First-principles data

We ran PET-MAD-S 1.6 (machine-learned potential) on Cu2Zr2GeSiSb2 (P-4m2) and found that its lowest optical phonon at the zone centre (negative if imaginary) is 72.77 cm⁻¹.
When Ir2TiAl intermetallic (I4/mmm) is calculated with r²SCAN, the quadrupole coupling size (Al) is 0.863 MHz and the highest NQR line (Al) is 0.259 MHz.
When the lanthanum ruthenium silicide LaRuSi (P4/nmm) is calculated with r²SCAN, the plasma frequency is 3.56 eV, the rms Fermi velocity is 3.75 ×10⁵ m/s, the resistivity times mean free path is 15.5 ×10⁻¹⁶ Ω m², the lowest plasma frequency is 3.37 eV, the highest plasma frequency is 3.92 eV and the resistivity times mean free path along best axis is 12.5 ×10⁻¹⁶ Ω m².
We ran r2SCAN+rVV10 on the strontium tantalum phosphide Sr3TaP4 (Pnma) and found that its electrons per atom (filled shells, Ta 5d) is 4.0, its band centre from the Fermi level (filled shells, Ta 5d) is -3.00 eV, its electrons per atom (filled shells, P 3p) is 4.2 and its band centre from the Fermi level (filled shells, P 3p) is -2.77 eV.